DFT results

We ran r²SCAN shifted to the HSE06 gap on barium manganese nitride (Ba$_4$MnN$_4$) [P$\bar{1}$] and found that its computed onset energy in excess of the band gap E$_g$ is 0.19 eV, its direct absorption edge (α = 10 μm⁻¹) is 0.74 eV, its optical absorption coefficient for vertical transitions at a wavelength of 589 nm is 20 per μm and its ideal solar cell efficiency for a 0.5 μm thick absorber with direct absorption only is 12.6 %.
We ran r²SCAN+U shifted to the HSE06 gap on strontium cobalt iridium oxide (Sr$_2$CoIrO$_6$) [P$\bar{1}$] and found that its computed onset energy in excess of the band gap E$_g$ is 0.16 eV, its direct absorption edge (α = 10 μm⁻¹) is 1.59 eV, its optical absorption coefficient for vertical transitions at a wavelength of 589 nm is 34 per μm and its ideal solar cell efficiency for a 0.5 μm thick absorber with direct absorption only is 28.3 %.
When the Ba-Ir-In-Sn compound BaIr$_4$In$_2$Sn$_4$ [I$\bar{4}$2m] is calculated with r²SCAN shifted to the HSE06 gap, the computed onset energy in excess of the band gap E$_g$ is 0.24 eV, the direct absorption edge (α = 10 μm⁻¹) is 1.12 eV, the optical absorption coefficient for vertical transitions at a wavelength of 589 nm is 36 per μm and the ideal solar cell efficiency for a 0.5 μm thick absorber with direct absorption only is 8.8 %.
We ran r²SCAN+rVV10 shifted to the HSE06 gap on sodium copper indium bromide (NaCuInBr$_6$) [C2] and found that its computed onset energy in excess of the band gap E$_g$ is 0.06 eV, its direct absorption edge (α = 10 μm⁻¹) is 2.72 eV, its optical absorption coefficient for vertical transitions at a wavelength of 589 nm is 7.3 per μm and its ideal solar cell efficiency for a 0.5 μm thick absorber with direct absorption only is 19.0 %.
We ran r²SCAN+rVV10 shifted to the HSE06 gap on rubidium praseodymium neptunium sulfide (Rb$_4$Pr$_3$NpS$_8$) [R$\bar{3}$m] (remark: 4f levels left out) and found that its computed onset energy in excess of the band gap E$_g$ is 0.06 eV, its optical absorption coefficient for vertical transitions at a wavelength of 589 nm is 3.0 per μm and its ideal solar cell efficiency for a 0.5 μm thick absorber with direct absorption only is 23.6 %.
When BiInS2 [P21/m] is calculated with r²SCAN+rVV10 shifted to the HSE06 gap, the computed onset energy in excess of the band gap E$_g$ is 0.08 eV, the direct absorption edge (α = 10 μm⁻¹) is 1.67 eV, the optical absorption coefficient for vertical transitions at a wavelength of 589 nm is 21 per μm and the ideal solar cell efficiency for a 0.5 μm thick absorber with direct absorption only is 25.3 %.
When CaNiCrO(PO$_4$)$_2$ [Pnma] is calculated with r²SCAN+U shifted to the HSE06 gap, the computed onset energy in excess of the band gap E$_g$ is 0.38 eV, the direct absorption edge (α = 10 μm⁻¹) is 3.34 eV, the optical absorption coefficient for vertical transitions at a wavelength of 589 nm is 0.00 per μm and the ideal solar cell efficiency for a 0.5 μm thick absorber with direct absorption only is 4.6 %.
We ran r²SCAN+rVV10 shifted to the HSE06 gap on BaBi2Te4 [Cmcm] and found that its computed onset energy in excess of the band gap E$_g$ is 0.22 eV, its direct absorption edge (α = 10 μm⁻¹) is 1.50 eV, its optical absorption coefficient for vertical transitions at a wavelength of 589 nm is 44 per μm and its ideal solar cell efficiency for a 0.5 μm thick absorber with direct absorption only is 25.6 %.
We ran r²SCAN shifted to the HSE06 gap on AgBiOS [P4/nmm] and found that its computed onset energy in excess of the band gap E$_g$ is 0.39 eV, its direct absorption edge (α = 10 μm⁻¹) is 2.57 eV, its optical absorption coefficient for vertical transitions at a wavelength of 589 nm is 2.8 per μm and its ideal solar cell efficiency for a 0.5 μm thick absorber with direct absorption only is 19.5 %.
We ran r²SCAN shifted to the HSE06 gap on Ra$_3$In$_2$O$_5$Cl$_2$ [I4/mmm] and found that its computed onset energy in excess of the band gap E$_g$ is 0.77 eV, its direct absorption edge (α = 10 μm⁻¹) is 4.65 eV, its optical absorption coefficient for vertical transitions at a wavelength of 589 nm is 0.00 per μm and its ideal solar cell efficiency for a 0.5 μm thick absorber with direct absorption only is 1.7 %.
We ran r²SCAN+U shifted to the HSE06 gap on strontium manganese molybdenum oxide (Sr$_2$MnMoO$_6$) [I4/m] and found that its computed onset energy in excess of the band gap E$_g$ is 0.05 eV, its direct absorption edge (α = 10 μm⁻¹) is 1.55 eV and its ideal solar cell efficiency for a 0.5 μm thick absorber with direct absorption only is 30.4 %.
We ran r²SCAN+rVV10 shifted to the HSE06 gap on CoOs(NH$_3$)$_6$(SCN)$_6$ [P$\bar{1}$] and found that its computed onset energy in excess of the band gap E$_g$ is 0.17 eV, its direct absorption edge (α = 10 μm⁻¹) is 2.87 eV, its optical absorption coefficient for vertical transitions at a wavelength of 589 nm is 0.00 per μm and its ideal solar cell efficiency for a 0.5 μm thick absorber with direct absorption only is 6.7 %.